compound & space group & method & absorption cross section per particle volume (C_abs/V) for a small sphere immersed in water, 400 to 700 nm [μm²/μm³] & absorption cross section per particle volume (C_abs/V) for a small sphere immersed in water, 700 to 1350 nm [μm²/μm³] \\
\hline
B4 Ba2 Rh5 & Fmmm, No. 69 & DFT-r2SCAN & 17 & 5.6 \\
Ba2 In4 Ir1 Pd1 & Amm2, No. 38 & DFT-r2SCAN & 21 & 6.5 \\
Bi5 Sr1 & Cmmm, No. 65 & r2SCAN+rVV10 & 11 & 2.8 \\
Pd5 Se1 Zn1 & P4/mmm, No. 123 & DFT-r2SCAN & 16 & 2.8 \\
chromium(III) phosphide & P63/mmc, No. 194 & DFT-r2SCAN & 12 & 5.9 \\
Ni2 P2 Sr1 Y1 & P-3m1, No. 164 & DFT-r2SCAN & 27 & 8.1 \\
PdAu2Ge4 & P2/m & DFT-r2SCAN & 15 & 4.1 \\
BaRhAuBi2 & P21/m & r2SCAN+rVV10 & 23 & 7.3 \\
C3 N3 S2 Ti8 & P-3m1, No. 164 & DFT-r2SCAN & 20 & 4.6 \\
Tb1 Zn2 & Imma, No. 74 & DFT-r2SCAN & 24 & 6.0 \\
Ca1 Ni6 Sb4 & P-6m2, No. 187 & DFT-r2SCAN & 17 & 7.2 \\
Br5 La4 S1 & C2/m, No. 12 & r2SCAN+rVV10 & 30 & 11 \\